Calculations on CoFeY in Imma with DFT-r2SCAN yield a shear modulus of 49 GPa and a Young's modulus of 126 GPa.

With DFT-r2SCAN, we obtain for ZnCu4Y2Ge3 in P-4m2 a shear modulus of 56.1 GPa, a Young's modulus of 144 GPa, a Poisson ratio of 0.28, a density of 7.18 g/cm³, a hydrostatic bulk modulus of 111 GPa and a universal anisotropy index of 0.25.

With DFT-r2SCAN, we obtain for Mg2CaSb2 in P-3m1 a shear modulus of 30 GPa and a Young's modulus of 72 GPa.

Calculations on Ni5MnP in P4/mmm with DFT-r2SCAN yield a shear modulus of 88.3 GPa, a Young's modulus of 230 GPa, a Poisson ratio of 0.30, a density of 7.93 g/cm³, a hydrostatic bulk modulus of 193 GPa and a universal anisotropy index of 0.32.

With DFT-r2SCAN, we obtain for Ru2SrO6 in P6_3/mcm a shear modulus of 39.7 GPa, a Young's modulus of 106 GPa, a Poisson ratio of 0.33, a density of 5.16 g/cm³, a hydrostatic bulk modulus of 96.2 GPa and a universal anisotropy index of 0.55.

Calculations on SnPd9Sb2 in P4/mmm with DFT-r2SCAN yield a shear modulus of 48.2 GPa, a Young's modulus of 131 GPa, a Poisson ratio of 0.36, a density of 11.3 g/cm³, a hydrostatic bulk modulus of 161 GPa and a universal anisotropy index of 0.12.

With r²SCAN+rVV10, we obtain for La2KSe3 in P-3m1 a shear modulus of 26 GPa and a Young's modulus of 66 GPa.

Calculations on CrTm3O6 in R-3 with DFT-r2SCAN yield a shear modulus of 74 GPa and a Young's modulus of 195 GPa.

Calculations on CrTiTe4 in C2/m with r²SCAN+rVV10 yield a shear modulus of 17.2 GPa, a Young's modulus of 44.2 GPa, a Poisson ratio of 0.28, a density of 6.30 g/cm³, a hydrostatic bulk modulus of 32.2 GPa and a universal anisotropy index of 1.4.

With DFT-r2SCAN, we obtain for Zn3Rh4La2 in R-3m a shear modulus of 38 GPa and a Young's modulus of 103 GPa.

With r²SCAN+rVV10, we obtain for Al2KBr7 in P2_1/c a shear modulus of 4.7 GPa, a Young's modulus of 12.3 GPa, a Poisson ratio of 0.31, a density of 3.27 g/cm³, a hydrostatic bulk modulus of 10.4 GPa and a universal anisotropy index of 0.97.

With DFT-r2SCAN, we obtain for CaLaMgAl2Si3O12(OH) in P21/m a shear modulus of 80.5 GPa, a Young's modulus of 201 GPa, a Poisson ratio of 0.25, a density of 3.93 g/cm³, a hydrostatic bulk modulus of 132 GPa and a universal anisotropy index of 0.26.

With DFT-r2SCAN, we obtain for Sn2Rh3Ti2 in R3m a shear modulus of 23.8 GPa, a Young's modulus of 68.2 GPa, a Poisson ratio of 0.43, a density of 8.92 g/cm³, a hydrostatic bulk modulus of 171 GPa and a universal anisotropy index of 38.

Calculations on Zr9Na2O6N6 in C2/m with DFT-r2SCAN yield a shear modulus of 74 GPa and a Young's modulus of 185 GPa.

With DFT-r2SCAN, we obtain for Mg9Cu2Al3Si7 in P-6 a shear modulus of 52.9 GPa, a Young's modulus of 129 GPa, a Poisson ratio of 0.22, a density of 2.78 g/cm³, a hydrostatic bulk modulus of 77.2 GPa and a universal anisotropy index of 0.20.

With DFT-r2SCAN, we obtain for TaNiAu in Imm2 a shear modulus of 56.9 GPa, a Young's modulus of 157 GPa, a Poisson ratio of 0.38, a density of 16.1 g/cm³, a hydrostatic bulk modulus of 217 GPa and a universal anisotropy index of 5.9.

Calculations on Sn2Sc in I4_1/amd with DFT-r2SCAN yield a shear modulus of 38.6 GPa, a Young's modulus of 97.5 GPa, a Poisson ratio of 0.26, a density of 6.64 g/cm³, a hydrostatic bulk modulus of 67.3 GPa and a universal anisotropy index of 0.49.

Calculations on NiAg2BaF6 in P2_1/c with r²SCAN+U yield a shear modulus of 11.8 GPa, a Young's modulus of 33.3 GPa, a Poisson ratio of 0.42, a density of 5.72 g/cm³, a hydrostatic bulk modulus of 64.2 GPa and a universal anisotropy index of 6.3.

Calculations on IrZr6N in P-1 with DFT-r2SCAN yield a shear modulus of 61.8 GPa, a Young's modulus of 160 GPa, a Poisson ratio of 0.29, a density of 8.08 g/cm³, a hydrostatic bulk modulus of 126 GPa and a universal anisotropy index of 0.66.

With r²SCAN+rVV10, we obtain for PaO2I in Cmcm a shear modulus of 29.9 GPa, a Young's modulus of 74.8 GPa, a Poisson ratio of 0.25, a density of 6.87 g/cm³, a hydrostatic bulk modulus of 32.0 GPa and a universal anisotropy index of 7.7.

With r²SCAN+U, we obtain for Ba3MnTa2O9 in P-3m1 a shear modulus of 79.9 GPa, a Young's modulus of 203 GPa, a Poisson ratio of 0.27, a density of 7.66 g/cm³, a hydrostatic bulk modulus of 147 GPa and a universal anisotropy index of 0.09. In experiments on Ba3MnTa2O9 (P-3m1), the density is 7.709 g/cm³ (hexagonal perovskite, ceramic, X-ray density).

With DFT-r2SCAN, we obtain for IrTaY in Imma a shear modulus of 69.7 GPa, a Young's modulus of 184 GPa, a Poisson ratio of 0.32, a density of 13 g/cm³, a hydrostatic bulk modulus of 168 GPa and a universal anisotropy index of 0.33.

Calculations on Ca3NiPd8 in R-3m with DFT-r2SCAN yield a shear modulus of 46.6 GPa, a Young's modulus of 123 GPa, a Poisson ratio of 0.32, a density of 7.98 g/cm³, a hydrostatic bulk modulus of 114 GPa and a universal anisotropy index of 0.33.

Calculations on RhFeSrO6 in P312 with r²SCAN+U yield a shear modulus of 43.7 GPa, a Young's modulus of 115 GPa, a Poisson ratio of 0.31, a density of 4.83 g/cm³, a hydrostatic bulk modulus of 94.9 GPa and a universal anisotropy index of 1.1.

Calculations on AuTlH2Cl8 in P-1 with r²SCAN+rVV10 yield a shear modulus of 5.1 GPa, a Young's modulus of 13.1 GPa, a Poisson ratio of 0.29, a density of 3.86 g/cm³, a hydrostatic bulk modulus of 10.0 GPa and a universal anisotropy index of 3.3.

With r²SCAN+rVV10, we obtain for C20H12Cl4N2O2 in P-1 a shear modulus of 7.8 GPa, a Young's modulus of 19.7 GPa, a Poisson ratio of 0.27, a density of 1.66 g/cm³, a hydrostatic bulk modulus of 12.3 GPa and a universal anisotropy index of 4.4.

Calculations on Zn2TeSe in P3m1 with r²SCAN+rVV10 yield a shear modulus of 26 GPa and a Young's modulus of 69 GPa.

Calculations on AlZnCuV in P4mm with DFT-r2SCAN yield a shear modulus of 54.4 GPa, a Young's modulus of 143 GPa, a Poisson ratio of 0.31, a density of 6.40 g/cm³, a hydrostatic bulk modulus of 126 GPa and a universal anisotropy index of 6.9.

With DFT-r2SCAN, we obtain for NaPt in P4/mmm a shear modulus of 37 GPa and a Young's modulus of 98 GPa.

Calculations on C8H7BaNO5 in P-1 with r²SCAN+rVV10 yield a shear modulus of 11.6 GPa, a Young's modulus of 30.9 GPa, a Poisson ratio of 0.33, a density of 2.52 g/cm³, a hydrostatic bulk modulus of 24.4 GPa and a universal anisotropy index of 7.8.

Calculations on GaAg2Mg7 in P3m1 with DFT-r2SCAN yield a shear modulus of 19.4 GPa, a Young's modulus of 51.4 GPa, a Poisson ratio of 0.32, a density of 3.54 g/cm³, a hydrostatic bulk modulus of 48.0 GPa and a universal anisotropy index of 1.0.

Calculations on Sc2GeSe in I4_1/amd with DFT-r2SCAN yield a shear modulus of 55 GPa and a Young's modulus of 134 GPa.